First-principles data

Sr$_{9}$Sn$_{3}$O$_{2}$ (P4/mmm, #123) / r2SCAN+rVV10 / net moment 0.00 μB/formula unit
fluorite UO$_{2}$ / rev-vdW-DF2 / magnetic moment 2.00 μB per formula unit